First-principles data

[OFR2] ZnAlBiTe (R3m): hole mass (harmonic mean over directions) = 0.089 m_e
[HSE06 hybrid DFT] Zn2Pt5Ge (Pbam, no. 55): computed band gap with spin-orbit coupling = 0.00 eV